Calculated properties

We ran vdW-DF-cx on potassium iridium fluoride (K₂IrF₆) (P3̄m1, trigonal) and found that its unit cell volume (9 atoms) is 133.7 Å³.

We ran HISS on silver oxide (Ag₂O) (P4₂/mnm, tetragonal) and found that its volume of the conventional unit cell (Z = 2) is 95.93 Å³ and its volume per atom is 15.99 Å³.

When RbAsF₄ (C2, monoclinic) is calculated with SevenNet-l3i5 (machine-learned potential), the unit-cell volume is 243.8 Å³, the number of atoms in the cell is 12 and the volume per atom is 20.32 Å³.

When magnesium indium telluride (MgIn₂Te₄) (I4̄, tetragonal) is calculated with PBE, the volume of the unit cell (Z = 2) is 517.6 Å³.

We ran PBEsol on scandium indium aluminum nitride (Sc₂InAl₃N₆) (Pm, monoclinic) and found that its unit-cell volume is 119.7 Å³ and its number of atoms in the cell is 12.

We ran WC on TiTaInC (P63mc) and found that its unit cell volume is 119.3 Å³ and its number of atoms in the cell is 8.

When intermetallic PdGa₇ (Fm3̄m, cubic) is calculated with TPSS, the unit cell volume is 536.0 Å³ and the number of atoms in the cell is 32.

When potassium sodium zinc hydride (KNa₂ZnH₅) (Immm, orthorhombic) is calculated with r2SCAN+D4, the unit cell volume (Z = 2) is 228.5 Å³.

When Tc₃Si₂Te₆ (P3̄1c, trigonal) is calculated with PET-OMat-S (machine-learned potential), the cell volume is 526.8 Å³, the number of formula units Z is 2 and the volume per atom is 23.94 Å³.

When AgGaClBr₃ (P1, triclinic) is calculated with r2SCAN, the unit cell volume is 193.0 Å³, the number of atoms in the cell is 6 and the volume per atom is 32.16 Å³.

When cesium thallium tin fluoride (CsTlSnF₆) (P3m1, trigonal) is calculated with PBE, the unit cell volume (9 atoms) is 194.7 Å³ and the volume per atom is 21.64 Å³.

We ran PBE on intermetallic VCo₂Pb (Fm3̄m, cubic) and found that its volume of the unit cell is 229.7 Å³ and its number of atoms in the cell is 16.

When francium ruthenium fluoride (FrRuF₆) (R3̄m, rhombohedral) is calculated with PBEsol, the unit cell volume (hexagonal axes) is 466.0 Å³, the number of atoms in the cell is 24 and the volume per atom is 19.42 Å³.

We ran r2SCAN on Hg₂Cd₂S₃Se (P3m1, trigonal) and found that its volume of the unit cell is 212.6 Å³ and its number of atoms in the cell is 8.

When cesium lithium manganese antimonide (CsLiMn₂Sb₂) (I4mm, tetragonal) is calculated with HSE06, the volume of the conventional unit cell (12 atoms) is 359.3 Å³ and the volume per atom is 29.94 Å³.

We ran MACE-MPA-0 (machine-learned potential) on intermetallic Mn₂Ni₁₀Al₃Ga (Amm2, orthorhombic) and found that its volume of the unit cell is 378.8 Å³, its number of atoms in the cell is 32 and its volume per atom is 11.84 Å³.

When MgSeO₄ (Cmcm, orthorhombic) is calculated with PBEsol+D3(BJ), the volume of the unit cell is 285.9 Å³ and the number of atoms in the cell is 24.

When indium carbide (In₄C₃) (R3̄m, rhombohedral) is calculated with r2SCAN-L, the unit-cell volume (hexagonal axes) is 360.9 Å³, the number of atoms in the cell is 21 and the volume per atom is 17.19 Å³.

We ran PBEsol on bismuth tungsten oxide (Bi₂WO₆) (C2/m, monoclinic) and found that its conventional cell volume is 495.4 Å³, its number of formula units Z is 4 and its volume per atom is 13.76 Å³.

When yttrium nickel boride (YNiB₂) (Amm2, orthorhombic) is calculated with PET-OMat-S (machine-learned potential), the volume of the unit cell (8 atoms) is 108.7 Å³ and the volume per atom is 13.59 Å³.

When NaSbO₃ (Fd3̄m, cubic) is calculated with r2SCAN, the unit-cell volume (Z = 16) is 1080 Å³.

When BaPt4Ga (F-43m) is calculated with LDA, the cell volume V (24 atoms) is 441.8 Å³.

We ran r2SCAN on sodium calcium tantalum oxide (Na₂Ca₂Ta₃O₁₀) (I4/mmm, tetragonal) and found that its volume of the conventional unit cell is 443.4 Å³ and its number of atoms in the cell is 34.

When Mg2HgZnTe3Se (Pm) is calculated with r2SCAN, the volume of the unit cell is 248.1 Å³ and the number of formula units Z is 1.

We ran rVV10 on ZrSnSe2Te2 (C2/m) and found that its unit cell volume is 349.5 Å³ and its number of formula units Z is 2.

When intermetallic MnPd₅ (Cmmm, orthorhombic) is calculated with PET-OMat-S (machine-learned potential), the cell volume is 181.8 Å³, the number of atoms in the cell is 12 and the volume per atom is 15.15 Å³.

When bismuth indium sulfide (BiInS₃) (Cmc2₁, orthorhombic) is calculated with optB88-vdW, the cell volume V is 553.9 Å³ and the number of formula units Z is 4.

When U₅Si₂PO (Cmcm, orthorhombic) is calculated with r2SCAN, the unit cell volume (36 atoms) is 712.1 Å³.

When W2RhCo (I4/mmm) is calculated with SOGGA, the conventional cell volume is 108.4 Å³ and the number of atoms in the cell is 8.

We ran AM05 on intermetallic Hf₂CrZn (P4/mmm, tetragonal) and found that its volume of the unit cell (Z = 1) is 66.68 Å³.

When MgPb₄Se₄Te (I4mm, tetragonal) is calculated with PBEsol, the unit cell volume (Z = 2) is 564.9 Å³.

When WC-type NbN is calculated with SevenNet-l3i5 (machine-learned potential), the unit-cell volume is 22.22 Å³ and the number of atoms in the cell is 2.